First-principles data

LiSrN (space group P4_2/mmc, tetragonal) by r2SCAN+rVV10 => heat of formation -0.64 eV per atom
RbSCN (space group Ima2, orthorhombic) by r2SCAN+rVV10 => heat of formation -0.52 eV per atom [lab value: RbSCN (Pbcm): formation enthalpy = -226 kJ/mol, or -0.586 eV/atom (298 K)]
wurtz-kesterite Cu2ZnSiS4 by r2SCAN+rVV10 => heat of formation -0.68 eV per atom
FeTh2Se5 (space group C2/c, monoclinic) by DFT-r2SCAN => heat of formation -1.60 eV per atom
ThIrSb (space group P6_3mc, hexagonal) by DFT-r2SCAN => heat of formation -0.99 eV per atom
LuPtB (space group Pnma, orthorhombic) by DFT-PBE => heat of formation -0.68 eV per atom
LaAlCO (space group P4/nmm, tetragonal) by r2SCAN+D4 => heat of formation -1.65 eV per atom
LaSc3As4 (space group Pm-3m, cubic) by DFT-PBEsol => heat of formation -1.31 eV per atom
BaLaCuS3 (space group Cmcm, orthorhombic) by DFT-r2SCAN => heat of formation -1.99 eV per atom
BaMg2Sb2 (space group Pnma) by DFT-r2SCAN => heat of formation -0.93 eV per atom
Li2HgSiO4 (space group Pnma) by DFT-r2SCAN => heat of formation -2.14 eV per atom
Y2GeTe (space group I4_1/amd, tetragonal) by DFT-PBE => heat of formation -1.18 eV per atom